At the DFT (r2SCAN) level, NiAl5 (space group I4/mcm) shows an elastic constant (C11) of 197 GPa, an elastic constant (C12) of 41.5 GPa, an elastic constant (C13) of 61.0 GPa, an elastic constant (C33) of 219 GPa, an elastic constant (C44) of 54.3 GPa and an elastic constant (C66) of 45.2 GPa.

At the MACE-MPA-0 (machine-learned potential) level, Cd(Bi) in Cu2BiInSe4 (space group I-42m) (1 out of 4) shows a substitution energy of -1.1 eV.

At the hybrid DFT (HSE06) level, Rb2LiPbF6 (space group R-3m) shows a calculated band gap of 2.7 eV.

At the DFT (r2SCAN) level, CuAu8In2 (space group Immm) shows a states at the Fermi level of 0.31 per eV per atom.